First-principles data

| compound | space group | case | theory | CO adsorption energy (RPA) [eV] |
|---|---|---|---|---|
| Ag2S3SeSiZn | Cm, no. 8 | (010) surface, sites: 2 | the study of adsorption in the RPA (on RPBE's orbitals and r²SCAN's structures) | -0.20 |